DFT results

Q: What does r2SCAN give for Mg4Ag2Ga5 (P2/m)?
A: The unscreened free-electron (Drude) plasma energy is 6.82 eV, the lowest bare plasma energy over all polarisations is 5.84 eV, the energy of the lowest plasmon mode is 12.00 eV, the −Re(ε)/Im(ε) at a wavelength of 633 nm is 1.2, the absorptance averaged over the solar spectrum in the opaque limit is 17 % and the T_lum (film thickness 10 nm) is 15 %.